Computed values

DFT (r2SCAN) run on Rh1 Sn1 U1 [P-62m] finished: states at the Fermi level = 0.83 per eV per atom